Computed values

Q: What does PBEsol give for RbEuV2O7 in R3, No. 146?
A: The PBEsol E_g of the non-f bands at the Hubbard-I valence is 3.1 eV.

Q: What does PBEsol give for CmAu2Ge2 in P21/m?
A: The PBEsol E_g of the non-f bands at the Hubbard-I valence is 0.0 eV.